Simulation summary

r²SCAN run on tetragonal ScMnPt2 (space group #139) finished: mean net atomic charge of Sc from Bader analysis = 1.67 e, mean net atomic charge of Mn from Bader analysis = 0.85 e, mean net atomic charge of Pt from Bader analysis = -1.26 e
r2SCAN+rVV10 run on monoclinic BiTeSe4 (space group #10) finished: geometric thickness of one layer (without vdW radii) = 3.43 angstrom, bulk layer spacing d = 6.13 angstrom, minimum interatomic separation between neighbouring layers = 3.43 angstrom
r2SCAN shifted to the HSE06 gap run on monoclinic PbPdSi(P2O7)2 (space group #11) finished: photon energy hν at the 1 per micron onset of direct absorption = 5.24 eV, calculated absorption onset relative to the band gap = 1.22 eV, photon energy hν at the 10 per micron onset of direct absorption = 5.65 eV, linear absorption coefficient (direct transitions, 589 nm) = 0.00 per μm, ideal solar cell efficiency for a 0.5 μm thick absorber with direct absorption only = 0.0 %
r2SCAN+rVV10 run on rhombohedral Sc(H2PO4)3 (space group #161) finished: calculated bandgap = 6.2 eV
PET-OMat-S (machine-learned potential) run on monoclinic Ba2Mg2BiSbH2 (space group #11), superlattice with a 2 + 2 repeat finished: E_form = -0.7 eV atom⁻¹
r²SCAN run on tetragonal CsTa14W20Sb4 (space group #123) finished: cell volume per atom = 19 Å³/atom
SCAN+rVV10 run on MnAg3 (space group Pm-3m), on the lattice of MnPt3 finished: DOS within ~0.2 eV of E_F = 0.412 states/eV per atom, mean magnitude of the group velocity on the Fermi surface = 7.495 10⁵ m/s, spin polarisation of the electronic states near the Fermi level = -36.97 %, maximum spin magnetic moment on a single atom = 4.184 μB
r2SCAN+rVV10 run on monoclinic C22H26CdN4O6 (space group #5) finished: ∂E_g/∂p = -266 meV/GPa, calculated band gap volume deformation potential = 3.47 eV, calculated dE_g^dir/d ln V = 3.24 eV, bulk modulus −V(∂P/∂V) = 13.0 GPa
r²SCAN run on rhombohedral Hf3Pd4 (space group #148) finished: single-crystal elastic constant C11 = 217 GPa, single-crystal elastic constant C12 = 153 GPa, single-crystal elastic constant C13 = 134 GPa, single-crystal elastic constant C33 = 251 GPa, single-crystal elastic constant C44 = 31.9 GPa, single-crystal elastic constant C14 = -3.9 GPa
r2SCAN+D3(BJ) run on trigonal GeO2 (space group #164) finished: calculated density = 5.336 g cm⁻³, average nearest-neighbor distance = 1.908 angstrom, unit-cell parameter a = 2.860 angstrom, unit-cell edge length c = 4.596 angstrom, average Ge-site bond length (6 nearest neighbors) = 1.908 angstrom [expt.: GeO2 (phase not stated): density = 4.25 g/cm³]
r²SCAN run on tetragonal K2AgSbO4 (space group #82) finished: wavenumber of the lowest-lying optical phonon at the Brillouin zone centre (negative if imaginary) = -30.97 cm-1
PBEsol run on monoclinic ScInF4 (space group #15) finished: E_form = -3.2 eV atom⁻¹